DFT results

Calculations on spinel magnesium cobaltite with r2SCAN yield a total magnetic moment of 0.00 μB per formula unit.